Compound & Space group & Functional & d_min(In–first shell) [Å] & Longest In–X distance (X = first-shell neighbor) [Å] \\
\hline
AsGaIn3P3 & Pm, no. 6 & HSE06 & 2.542 & 2.637 \\